## RbLiSe [#129]
r²SCAN results
unit-cell volume (6 atoms): 159.5 Å³

## In3Ga5P6As2 [#160]
PBEsol results
unit-cell volume (hexagonal axes, 48 atoms): 1089 Å³
volume per atom: 22.69 Å³

## AlPtCu2 [P2/m]
PBE results
unit-cell volume (Z = 1): 54.25 Å³

## ZrIrSb [#62]
r2SCAN+rVV10 results
unit-cell volume: 228.2 Å³
number of atoms in the cell: 12
volume per atom: 19.02 Å³